Computed values

At the r2SCAN+U+rVV10 level, Ag2BaBr8Mn [P-1] shows a calculated E_gap of 0.26 eV.